Computed values

With r²SCAN, we obtain for Sr2ZnGa3 [Cm] a ρλ along the worst axis of 33.5 ×10⁻¹⁶ Ω m².
Calculations on Ga2AgLa [No. 63] with r²SCAN yield a ρλ along the worst axis of 31.1 ×10⁻¹⁶ Ω m².
With r²SCAN, we obtain for ZnCu3Sc4 [No. 47] a ρλ along the worst axis of 11.7 ×10⁻¹⁶ Ω m².
With r²SCAN, we obtain for Sr2Pd15Au2 [R-3m] a ρλ along the worst axis of 19.2 ×10⁻¹⁶ Ω m².